Simulation summary

YPtZnAl2 in I4mm by GGA-PBEsol → unit-cell volume 181.6 Å³, number of atoms in the cell 10
SrAuBi in P63mc by GGA-PBE → unit cell volume (6 atoms) 182.8 Å³
GaAl4P2As3 in I-4m2 by B3LYP → unit-cell volume 450.9 Å³, number of formula units Z 2
SmCrO₃ in No. 62 by r²SCAN+U → volume of the conventional unit cell 226.4 Å³, number of atoms in the cell 20
Pt₄SiGe₃ in No. 6 by r²SCAN → conventional cell volume 128.9 Å³, number of formula units Z 1
Mg₃Zn₂In in No. 123 by GGA-PBEsol → unit cell volume 114.5 Å³, number of atoms in the cell 6
Cs₂SnCl₃I₃ in No. 160 by GGA-PBEsol → unit cell volume (hexagonal axes) 1039 Å³, number of formula units Z 3
EuCd₂PSb in No. 156 by MACE-MPA-0 (machine-learned potential) → volume of the unit cell (Z = 1) 134.1 Å³
Sb₂O₅ in No. 55 by GGA-PBEsol → conventional cell volume 173.9 Å³, number of formula units Z 2
SrTi₃O₇ in No. 11 by GGA-PBEsol → conventional cell volume (Z = 2) 265.8 Å³, volume per atom 12.08 Å³
Pd₂Cu₇Al₂Sn in No. 44 by GGA-PBEsol → cell volume 314.5 Å³, number of formula units Z 2, volume per atom 13.10 Å³
KN3 in R-3m by SG4 → conventional cell volume (hexagonal axes, Z = 3) 250.7 Å³